Calculated properties

PBEsol run on tellurium dioxide (I41/a) finished: cell volume V = 717.1 Å³, number of atoms in the cell = 48, volume per atom = 14.94 Å³
PBE run on KLiSbNbO6 (R3) finished: unit cell volume (hexagonal axes, Z = 3) = 369.8 Å³
PBEsol run on ZnCdSn2O6 (R3) finished: unit-cell volume (hexagonal axes) = 366.1 Å³, number of formula units Z = 3, volume per atom = 12.20 Å³
r2SCAN run on InGa3BAs5 (Cm) finished: volume of the conventional unit cell = 434.7 Å³, number of atoms in the cell = 20
PBE+U run on MnRu2O4 (I41/amd) finished: unit-cell volume (28 atoms) = 313.6 Å³
HSE06 run on TiNb2Ga3 (P2/m) finished: cell volume V = 95.86 Å³, number of formula units Z = 1
r2SCAN run on Ag3Sb3O6(PO4)2 (P21/c) finished: volume of the conventional unit cell (Z = 2) = 547.4 Å³
MACE-MPA-0 (machine-learned potential) run on TaNb6Ag (Pm-3) finished: cell volume V = 146.1 Å³, number of formula units Z = 1, volume per atom = 18.27 Å³